Crystal & Space group & Case & Theory & Remark & Result & expt. \\
\hline
La$_{6}$MnGe$_{2}$S$_{14}$ & P3 & for T = 600 K & r2SCAN meta-GGA & - & cubic-to-harmonic force ratio in percent at classical thermal displacements 24; percentage share of four-phonon interactions in the scattering of heat-conducting phonons 8; tunnelling contribution as a percentage of thermal conductivity 26 & - \\
ThAl3 & Pm-3m & - & r2SCAN meta-GGA & - & calculated density 6.02 g cm⁻³; crystal binding energy relative to isolated atoms 4.48 eV per atom; electronic density of states at the Fermi level N(E$_{F}$) 0.482 per eV per atom & ThAl3 (hexagonal, P63/mmc): density 6.14 g/cm³ (powder, experimental density; X-ray density is identical) \\
RbYCuSe3 & P21/m & - & r2SCAN+rVV10 & - & (ρλ)_max (worst transport axis) 185 ×10⁻¹⁶ Ω m² & - \\
Co$_{4}$NiAl$_{5}$ & P4/mmm & - & r2SCAN meta-GGA & metallic, and in good metals electrons carry most of the heat & bulk/shear modulus ratio 1.51; longitudinal wave velocity 7.37 km s⁻¹; shear sound velocity 4.37 km s⁻¹; Debye velocity 4.84 km s⁻¹; Θ$_{D}$ 639 K; minimum lattice thermal conductivity 1.8 W/(m·K) & - \\
magnesium formate dihydrate & Pbca & - & r2SCAN+rVV10 shifted to the HSE06 gap & - & energy at which direct absorption first reaches 1 per micrometre 7.17 eV; calculated absorption onset energy minus bandgap 0.24 eV; energy at which direct absorption first reaches 10 per micrometre 7.54 eV; α at 589 nm (direct transitions only) 0.00 per μm; ideal PCE at 0.5 μm absorber thickness (direct transitions only) 0.0 % & - \\
ZnGa$_{6}$Sn$_{2}$ & C2/m & - & r2SCAN meta-GGA & - & mean Bader atomic volume of zinc 15.7 Å³; mean Bader atomic volume of gallium 20.7 Å³; mean Bader atomic volume of tin 27.5 Å³ & - \\
Ba2RhPdBi4 & Amm2 & - & r2SCAN+rVV10 & - & ε$_{2}$ at 0.5 eV excluding the intraband (Drude) term 54; ε$_{2}$ at 0.75 eV excluding the intraband (Drude) term 41; ε$_{2}$ at 1 eV excluding the intraband (Drude) term 31; ε$_{2}$ at 1.25 eV excluding the intraband (Drude) term 22; ε$_{2}$ at 1.5 eV excluding the intraband (Drude) term 18; ε$_{2}$ at 2 eV excluding the intraband (Drude) term 13 & - \\
La2OSeF2 & R-3m & at 600 K & r2SCAN meta-GGA & - & median mean free path (MFP) of heat-conducting phonons 7.8 nm; median heat-carrier speed 2.4 km s⁻¹; median lifetime of the phonons responsible for heat conduction 3.3 ps & - \\